Crystal & Space group & Method & Remark & Result \\
\hline
WOCl4 & I4 & r2SCAN and r2SCAN+rVV10 & signs depend on the cell's orientation & electronic contribution to the Pockels coefficient r$_{33}$ 1.92 pm/V; electronic contribution to the Pockels coefficient r$_{13}$ 1.31 pm/V; electronic contribution to the Pockels coefficient r$_{51}$ 1.46 pm/V; electronic contribution to the Pockels coefficient r$_{41}$ 0.00 pm/V \\
Sr(OH)2·H2O & Pmc21 & r2SCAN and r2SCAN+rVV10 & signs depend on the cell's orientation & electronic contribution to the Pockels coefficient r$_{42}$ -0.25 pm/V; electronic contribution to the Pockels coefficient r$_{51}$ -0.14 pm/V; electronic contribution to the Pockels coefficient r$_{13}$ -0.14 pm/V; electronic contribution to the Pockels coefficient r$_{23}$ -0.25 pm/V; electronic contribution to the Pockels coefficient r$_{33}$ -0.05 pm/V \\